{"formula": "La(SO4)Cl", "sg": "P21/c", "xc": "r2SCAN", "hole Fröhlich coupling constant": 8.01, "average ħω_LO [meV]": 39}